[PBE] tetragonal PbSn3SeS3 (P4/mmm, #123): cell volume = 209.4 Å³, number of atoms in the cell = 8
[OFR2] NbC (F-43m): cell volume (Z = 4) = 111.8 Å³, volume per atom = 13.98 Å³
[r2SCAN] KNaCdTe2 (P3m1): cell volume (5 atoms) = 172.3 Å³
[r2SCAN+U] monoclinic Cu2Pb2Tl2GeSiO8 (P21, #4): conventional cell volume = 569.6 Å³, number of formula units Z = 2, volume per atom = 17.80 Å³
[PBEsol] orthorhombic CrTi2Hf (Immm, #71): volume of the conventional unit cell = 130.5 Å³, number of atoms in the cell = 8, volume per atom = 16.31 Å³
[EAM (force field)] tetragonal PdTa4 (I4/mmm, #139): conventional cell volume (Z = 2) = 178.8 Å³
[r2SCAN] monoclinic Tb2SmK3O6 (C2/m, #12): unit cell volume = 396.2 Å³, number of atoms in the cell = 24
[LDA] KCo2Mg9 (P6/mmm): conventional cell volume (Z = 1) = 275.9 Å³
[r2SCAN] VFe3Si2 (P-3m1): conventional cell volume (12 atoms) = 129.0 Å³
[HSE06] LiBrF6 (R-3m): unit cell volume (hexagonal axes, Z = 3) = 372.8 Å³, volume per atom = 15.53 Å³
[PBEsol] rhombohedral Al2Ga2SbAs3 (R3m, #160): unit cell volume (hexagonal axes) = 1166 Å³, number of atoms in the cell = 48
[PBE] NiAs-type CrTe (P63/mmc) (remark: not the ground state): unit cell volume = 89.38 Å³, number of formula units Z = 2
[PBEsol] cubic GeHfO3 (Pm-3m, #221): unit cell volume (5 atoms) = 67.18 Å³
[OFR2] monoclinic GaYN2 (P2/m, #10): volume of the unit cell = 144.8 Å³, number of atoms in the cell = 12
[PBEsol] Ca2HfPbO6 (P21/c): unit cell volume (Z = 2) = 260.9 Å³, volume per atom = 13.04 Å³
[r2SCAN] orthorhombic Cu2Sr2O5 (Pbam, #55): unit cell volume = 220.7 Å³, number of atoms in the cell = 18
[SG4] trigonal SrAs2O6 (P-31m, #162): cell volume = 113.3 Å³, number of formula units Z = 1, volume per atom = 12.59 Å³
[r2SCAN] rhombohedral Ni2CoSc4 (R-3m, #166): unit-cell volume (hexagonal axes) = 365.2 Å³, number of formula units Z = 3
[r2SCAN] tetragonal ZnEu2Ca (P4/mmm, #123): conventional cell volume (Z = 1) = 137.8 Å³
[LDA] hcp Co (P63/mmc, #194): conventional cell volume = 20.22 Å³, number of atoms in the cell = 2
[r2SCAN] trigonal Zr7Lu8N6 (P-31m, #162): unit cell volume = 385.4 Å³, number of atoms in the cell = 21
[r2SCAN] hexagonal Al3OsCa2 (P63/mmc, #194): conventional cell volume = 237.0 Å³, number of atoms in the cell = 12
[r2SCAN] Co2Ni2Cu (P-3m1): conventional cell volume (Z = 1) = 53.80 Å³
[HSE06] cubic AlNiPtTi (F-43m, #216): volume of the conventional unit cell = 221.6 Å³, number of formula units Z = 4, volume per atom = 13.85 Å³